DFT results

## Cu3GeSe2S2 (Fmm2)
r²SCAN results
bulk modulus: 79 GPa

## Fe0.61P0.24Ga0.15 metallic glass
r²SCAN results
remark: a learned potential made the glass
density: 6.997 g/cm³
mean coordination: 11.5
mean bond length: 2.575 Å
formation energy: -0.123 eV/atom